Simulation summary

ZrTi2Zn9 in R-3m
functional: r2SCAN
Zn–Zn nearest-neighbor distance: 2.48 Å
nearest-neighbour bond length d(Ti–Zn): 2.89 Å
nearest-neighbour bond length d(Zr–Zn): 2.92 Å

molybdenum trifluoride (MoF3) in #221
functional: r²SCAN+U
mass per unit volume: 3.66 g cm⁻³
E_compound − E_competing phases: 28 meV per atom
experimental value: MoF3 (hexagonal, R-3c): density 4.64 g/cm³ (298 K)

ternary skutterudite Rh2Ge3S3, temperature: 300, mass of: Ge, mass: 204.0
functional: Boltzmann equation in r²SCAN, with Ge's mass set to 204
wave-like tunneling fraction of the lattice thermal conductivity at 300 K from the Boltzmann transport equation in r2SCAN with the mass of one element altered: 2.00 %
relative weight of four-phonon processes in the scattering of heat-conducting phonons at 300 K after changing the mass of one atomic species (r2SCAN Boltzmann transport): 2.0 %
κ-weighted median phonon MFP at 300 K with mass substitution on one element (Boltzmann transport, r2SCAN meta-GGA): 264.5 nm
BTE-calculated LTC along the a axis at 300 K using r2SCAN with one element assigned a different mass: 9.31 W m-1 K-1
b-axis lattice thermal conductivity at 300 K (BTE, r2SCAN) with the atomic mass of one element changed: 9.31 W m-1 K-1
c-axis lattice thermal conductivity at 300 K from the Boltzmann transport equation in r2SCAN with the atomic mass of one element altered: 9.55 W m-1 K-1

TlThF5 (thallium thorium fluoride) in #14
functional: r2SCAN
calculated VBM–CBM gap: 5.19 eV

Rb2Au2NpTe4 (rubidium gold neptunium telluride) in #12, 237Np nuclear gamma resonance (NGR) spectrum
functional: r²SCAN+rVV10
isomer shift (IS) at the Np site relative to NpAl2: 18 mm/s

Rb3Cd2ZnF9 (rubidium cadmium zinc fluoride) in #164
functional: r2SCAN
effective mass of holes in the a–b plane: 1.2 mₑ
mh* (∥ c): 1.2 mₑ

Ta-V-Mn compound TaVMn2 in #51
functional: r2SCAN
density of electronic states at εF: 0.51 per eV per atom

Y-Pd-Cu compound Y3Pd2Cu in #11
functional: r2SCAN
4d-projected electron count per Y site in the occupied bands: 2.0
band center ε_4d − EF of occupied Y states: -2.09 eV
4d-projected electron count per Pd site in the occupied bands: 9.3
band center ε_4d − EF of occupied Pd states: -3.50 eV
3d-projected electron count per Cu site in the occupied bands: 9.7
band center ε_3d − EF of occupied Cu states: -3.21 eV

manganese ditelluride (MnTe2) in #166
functional: r²SCAN+rVV10
ε2^inter(0.5 eV): 27
ε2^inter(0.75 eV): 21
ε2^inter(1 eV): 16
ε2^inter(1.25 eV): 18
ε2^inter(1.5 eV): 14
ε2^inter(2 eV): 12

Hf-Nb-Ru-Ir compound Hf3Nb3Ru4Ir2 in #123
functional: SevenNet-l3i5 (machine-learned potential)
remark: doubtful: the cell is unstable against strain in DFT
C11: 291.7 GPa
C12: 178.0 GPa
C13: 210.7 GPa
C33: 239.1 GPa
C44: 57.49 GPa

MnP2S6 in #5, at 300 K
functional: r²SCAN+rVV10
median speed of the phonons responsible for heat conduction along the hardest heat-flow direction: 1.9 km/s
median relaxation time τ of the heat carriers in the most thermally resistive direction: 37 ps

Mo5As4 (molybdenum arsenide) in #87
functional: r2SCAN
E_form: -0.32 eV atom⁻¹

GaGeTe3 in Cmc21
functional: r²SCAN+rVV10
bare Drude plasma energy: 2.20 eV
lowest of the three principal unscreened plasma energies: 1.73 eV
lowest plasmon energy: 16.51 eV
absorptance averaged over the solar spectrum in the opaque limit: 61 %
light transmittance τv of a 10 nm layer: 39 %
bandwidth of hyperbolic dispersion: 0.00 eV

MgZnSe2 in Pmc21, electrons
functional: HSE06 + SOC
thermopower S with 1e+18 carriers/cm³ at 900 K: -416 μV/K
thermopower S with 1e+19 carriers/cm³ at 900 K: -226 μV/K
thermopower S with 1e+20 carriers/cm³ at 900 K: -80 μV/K

Mo-Ag-Ga compound MoAgGa2 in #123
functional: LDA
calculated VBM–CBM gap: 0.00 eV

Sr-Ni-In compound Sr3Ni4In2 in #12
functional: r2SCAN
average Bader charge of Sr: 1.27 e
average Bader charge of Ni: -0.76 e
average Bader charge of In: -0.40 e